Calculated properties

## SnGeSi2O8 (space group C2/m)
PET-OMAD-S (machine-learned potential) results
wavenumber of the lowest-lying optical phonon at the Brillouin zone centre (negative if imaginary): 149.2 cm-1
mean coefficient of linear thermal expansion at T = 300 K: 4.754 ×10⁻⁶ K⁻¹
mode-averaged Grüneisen parameter at T = 300 K: 1.168
isobaric heat capacity at 300 K: 198.5 J/(mol K)
absolute entropy at 298.15 K: 150.7 J/(mol K)

## W2Co (space group Fmmm)
PET-OMAD-S (machine-learned potential) results
wavenumber of the lowest-lying optical phonon at the Brillouin zone centre (negative if imaginary): 102.3 cm-1
mean coefficient of linear thermal expansion at T = 300 K: 6.256 ×10⁻⁶ K⁻¹
mode-averaged Grüneisen parameter at T = 300 K: 1.952
isobaric heat capacity at 300 K: 71.46 J/(mol K)
absolute entropy at 298.15 K: 98.61 J/(mol K)

## InGaAlN3 (space group Cm)
DFT (PBEsol) results
wavenumber of the lowest-lying optical phonon at the Brillouin zone centre (negative if imaginary): 135.1 cm-1
mean coefficient of linear thermal expansion at T = 300 K: 3.574 ×10⁻⁶ K⁻¹
mode-averaged Grüneisen parameter at T = 300 K: 0.774
isobaric heat capacity at 300 K: 106.14 J/(mol K)
absolute entropy at 298.15 K: 100.62 J/(mol K)

## Zr4CN3 (space group Pmmm)
PET-OMAD-S (machine-learned potential) results
wavenumber of the lowest-lying optical phonon at the Brillouin zone centre (negative if imaginary): 145.1 cm-1
mean coefficient of linear thermal expansion at T = 300 K: 6.206 ×10⁻⁶ K⁻¹
mode-averaged Grüneisen parameter at T = 300 K: 1.613
isobaric heat capacity at 300 K: 156.32 J/(mol K)
absolute entropy at 298.15 K: 147.20 J/(mol K)

## CuPb2P3 (space group Imm2)
PET-OMAD-S (machine-learned potential) results
wavenumber of the lowest-lying optical phonon at the Brillouin zone centre (negative if imaginary): 41.16 cm-1
mean coefficient of linear thermal expansion at T = 300 K: 7.882 ×10⁻⁶ K⁻¹
mode-averaged Grüneisen parameter at T = 300 K: 0.899
isobaric heat capacity at 300 K: 139.62 J/(mol K)
absolute entropy at 298.15 K: 225.42 J/(mol K)

## Al4AsSb3 (space group P-4m2)
DFT (PBEsol) results
wavenumber of the lowest-lying optical phonon at the Brillouin zone centre (negative if imaginary): 55.34 cm-1
mean coefficient of linear thermal expansion at T = 300 K: 4.009 ×10⁻⁶ K⁻¹
mode-averaged Grüneisen parameter at T = 300 K: 0.507
isobaric heat capacity at 300 K: 181.60 J/(mol K)
absolute entropy at 298.15 K: 256.24 J/(mol K)

## stannite-type Cu2HgGeTe4
PET-OMAD-S (machine-learned potential) results
wavenumber of the lowest-lying optical phonon at the Brillouin zone centre (negative if imaginary): 31.78 cm-1
mean coefficient of linear thermal expansion at T = 300 K: 6.441 ×10⁻⁶ K⁻¹
mode-averaged Grüneisen parameter at T = 300 K: 0.698
isobaric heat capacity at 300 K: 193.92 J/(mol K)
absolute entropy at 298.15 K: 357.76 J/(mol K)

## orthorhombic barium dihydride (BaH2)
PET-OMAD-S (machine-learned potential) results
wavenumber of the lowest-lying optical phonon at the Brillouin zone centre (negative if imaginary): 57.64 cm-1
mean coefficient of linear thermal expansion at T = 300 K: 17.89 ×10⁻⁶ K⁻¹
mode-averaged Grüneisen parameter at T = 300 K: 1.047
isobaric heat capacity at 300 K: 47.07 J/(mol K)
absolute entropy at 298.15 K: 58.74 J/(mol K)
expt.: heat capacity 46 J/(mol K) (298 K), standard entropy 63 J/(mol K) (298 K)